Simulation summary

1. tetragonal TaPd12Sn3 (P4/mmm): DFT (r2SCAN) interband ε2 (3 eV) 15, interband ε2 (5 eV) 6.5
2. tetragonal Ba2In4Ga3Ge (P-4m2): DFT (r2SCAN) formation energy -0.5 eV per atom
3. orthorhombic Tl2Pd3Se4 (Fmmm), Mg substitutional on Tl, substitution level 1/8: DFT (r2SCAN) lattice constant a 6.196 Å, mean distance from the doped site to its 15 nearest neighbours 3.495 Å, change in volume per atom -0.327 %
4. hexagonal molybdenum trioxide (P6_3): r²SCAN shifted to the HSE06 gap refractive index at long wavelengths 2.44, electronic permittivity 5.96, refractive index at 589 nm 2.57, birefringence at long wavelengths 0.219, birefringence at 589 nm 0.253, Abbe number 15 [observed: MoO3 (Pnma): refractive index = 2.3, electronic permittivity = 5.7]